Simulation summary

When K3CuO4 (Immm) is calculated with r2SCAN meta-GGA, the E_f is -1.03 eV/atom. When TlLu2AsSe2 (P-3m1, #164) is calculated with r2SCAN meta-GGA, the crystallographic density D_x is 8.27 g/cc, the decomposition energy (negative if stable) is 4 meV atom⁻¹ and the crystal binding energy relative to isolated atoms is 4.69 eV/atom. We ran PBEsol0 on alpha-germanium(II) telluride and found that its theoretical band gap is 1.33 eV. Experiment gives it an optical gap of 0.8 eV (crystalline, approximate absorption edge, probably Burstein-shifted above the true gap). When Ag4U3O11 (P4/mmm, #123) is calculated with r2SCAN+U, the mean atomic volume is 16.8 Å³ per atom.